* antifluorite K2Se (Fm-3m), at 2 GPa: DFT-PBE computed Eg 2.3 eV
* LiTaO2 (P63/mmc): r2SCANh formation energy per atom -2.6 eV/atom
* orthorhombic Cd₂PI (Pmc2₁, orthorhombic): DFT-r2SCAN volume 32 Å³/atom
* orthorhombic Ba₂Ge₂Se₅ (Pnma, orthorhombic): r2SCAN+rVV10, harmonic maximum phonon wavenumber at the r2SCAN level 308 cm⁻¹, wavenumber of the largest imaginary mode at the r²SCAN level (written as negative, 0 if absent) 0 cm⁻¹, minimum optical phonon frequency at q = 0 (r2SCAN, imaginary given as negative) 34 cm⁻¹, centroid of the Ge-projected phonon DOS calculated with r2SCAN 169 cm⁻¹, one-dimensional root-mean-square displacement of germanium at 0 K from r2SCAN 0.0465 Å, mean force constant of Ge (r2SCAN) 159 N/m
* tysonite LaF₃ (P3̄c1, trigonal): DFT-r2SCAN mass density 5.94 g/cm³, E_compound − E_competing phases -873 meV atom⁻¹, atomisation energy per atom 6.15 eV/atom; vs observed: density 5.936 g/cm³, cohesive energy 6.13 eV per atom (heats of formation)
* rhombohedral UZr₃N₄ (R3̄m, rhombohedral): DFT-r2SCAN volume 13 Å³/atom
* monoclinic BaFe₂O₄ (C2, monoclinic): DFT-PBE formation energy per atom -1.9 eV/atom
* tetragonal AcZnPO (P4/nmm, tetragonal), temperature: 300: Boltzmann equation in PET-OMat (on a structure that the potential relaxed and DFT didn't) phonon mean free path at 50% cumulative lattice thermal conductivity at room temperature (BTE, machine-learning potential) 21.9 nm
* rhombohedral LiNi₄ZnGe₂ (R3̄m, rhombohedral): DFT-r2SCAN modulus of elasticity in shear 53 GPa, elastic modulus (E) 142 GPa
* orthorhombic Hf₂TaO₂N₃ (Cmcm, orthorhombic): r2SCAN with independent particles and HSE06's gap independent-particle electronic dielectric constant 5.91, νd 15.9, polarization-dependent absorption edge shift 1.43 eV, photovoltaic efficiency limit for an absorber thickness of 500 nm 3.9 %, abs. coeff. (589 nm) 0.00 per μm
* hexagonal LaCl3 (P63/m), -0.8% biaxial strain in the (0001) plane: DFT-PBE volume 27 Å³/atom
* orthorhombic Tl₂VI₄ (Pbam, orthorhombic): DFT-PBE mass density 5.47 g/cm³, E_compound − E_competing phases 45 meV atom⁻¹, atomisation energy per atom 2.65 eV/atom
* triclinic LuYB₂O₆ (P1̄, triclinic): DFT-r2SCAN mass density 5.94 g/cm³, E_compound − E_competing phases 0 meV atom⁻¹, atomisation energy per atom 7.14 eV/atom
* tetragonal Ba₂VO₄ (I4/mmm, tetragonal), double counting: following, kelvin: 600: PBEsol+DMFT at 600 K, paramagnetic band gap of the paramagnetic state from DMFT 0.0 eV, maximum persistent local moment μ_loc (one Cartesian component, paramagnetic DMFT) 1.0 μB, largest instantaneous local magnetic moment along one axis from DMFT 1.56 μB
* Cs2NaBiCl6 (Fm-3m): DD-r2SCANH with spin-orbit coupling excess of the smallest direct bandgap over the fundamental bandgap at the DD-r2SCANH level 0.35 eV
* rhombohedral LiBiPoI₂ (R3m, rhombohedral): DFT-r2SCAN formation energy per atom -0.8 eV/atom
* MnO (P42/mnm): r2SCAN+U mass density 4.23 g/cm³; vs observed: MnO (Fm-3m): density 5.39 g/cm³ (single crystal, 298 K)
* rock salt ZnSe: rSCAN formation energy per atom -0.5 eV/atom; vs observed: ZnSe (F-43m): formation enthalpy -163 kJ/mol (298 K)
* delafossite CuTaN₂: r2SCAN+rVV10, averaged at 300 K mean hole effective mass mh* 0.40 m_0
* monoclinic LiBaPo₃ (C2/c, monoclinic): the learned potential PET-MAD, at its own relaxed structure and not DFT's equilibrium volume predicted by a machine-learned interatomic potential 39.74 Å³/atom, ML-potential energy of formation for structures optimised with the same potential -0.981 eV/atom
* tetragonal Mn₂FeGaC (P4/mmm, tetragonal): DFT-PBE mass density 7.56 g/cm³, E_compound − E_competing phases 23 meV atom⁻¹, atomisation energy per atom 4.74 eV/atom, density of states at the Fermi level 0.85 per eV per atom
* rhombohedral Pb₂TeBr₂ (R3̄m, rhombohedral): rev-vdW-DF2 net spin moment 0.0 μB per atom
* orthorhombic BSb (Fmm2, orthorhombic), freestanding sheet, 2-layer: rev-vdW-DF2 (remark: doubtful: the cell's symmetry or starting geometry may have kept it from a lower structure) cleavage energy Ecl 0.3 J/m^2
* gray tin (Sn), ε_biax = -1% in the (001) plane: PET-OMAD-S (machine-learned potential) lowest zone-centre optic mode frequency (negative when imaginary) 183.5 cm⁻¹
* Cs2AuICl6 (C2/m): DFT-r2SCAN formation energy per atom -1.2 eV/atom
* trigonal AlBNP (P3m1, trigonal), ε_[112̄0] = +0.5%, uniaxial: DFT (LDA) harmonic average of the effective mass of holes over crystal directions 0.406 m_0, energy relative to the unstrained structure 0.309 meV atom⁻¹, longitudinal stress in uniaxial tension (+) or compression (−) 1.745 GPa
* rhombohedral ordered Sc₀.₅Al₀.₅N (R3̄m, rhombohedral), (0001) plane strained biaxially by -2.4%, remaining dimensions unchanged: DFT-PBEsol computed Eg (direct) 2.471 eV
* Si(CN2)2 (Pn-3m): r2SCAN+D4 mass density 1.23 g/cm³, E_compound − E_competing phases 251 meV atom⁻¹
* hexagonal BaPbV₂Se₆ (P6̄m2, hexagonal): PW91 net spin moment 0.2 μB per atom
* monoclinic CsTa₃Te₃ (P2₁/m, monoclinic): r2SCAN+rVV10 largest principal plasma frequency 3.47 eV, maximum-to-median ratio of the three principal plasma frequencies 4.2
* tetragonal LaFe₂Si₂ (I4/mmm, tetragonal): revPBE computed Eg 0.0 eV
* monoclinic Sr₂CuPdO₄ (P2₁/m, monoclinic): DFT-r2SCAN mass density 5.77 g/cm³, E_compound − E_competing phases 53 meV atom⁻¹, atomisation energy per atom 4.73 eV/atom